r2SCAN meta-GGA run on LiSc2O3 [C2/m], (131) surface (remark: on (131), next to Sc) finished: barrier to splitting adsorbed H2 in r2SCAN = 0.05 eV, transition-state energy for splitting H2 in r2SCAN = -0.05 eV, energy of H2's fragments side by side in r2SCAN = -1.32 eV